[r2SCAN+rVV10] NaPd3H2 (P-3m1): volume of the conventional unit cell (6 atoms) = 71.88 Å³, volume per atom = 11.98 Å³
[DFT (PBE)] Zr3Co3C5 (P63/mmc): unit cell volume (Z = 2) = 246.4 Å³